Simulation summary

At the MACE-MPA-0 (machine-learned potential) level, MnFe3Ni8 (Fmmm) (+3% shear strain between [001] and [010]) shows an E(ε) − E(0) of 4.222 meV atom⁻¹ and a shear stress component of 3.998 GPa.

At the r²SCAN with spin–orbit coupling level, K4ZnBi2 (C2221) shows an energy separation of the spin-split valence bands of 7 meV, a coefficient α of the SOC-induced valence-band spin splitting of 0.12 eV Å and a conduction-band spin splitting of 0.00 meV.

According to DFT (r2SCAN), Mg3IrPd2 (P4/mmm, tetragonal) has a bulk modulus K of 120 GPa.

At the DFT (r2SCAN) level, Zr3TiIn2 (Cmmm, orthorhombic) shows a ρ × λ (worst axis) of 30.4 ×10⁻¹⁶ Ω m².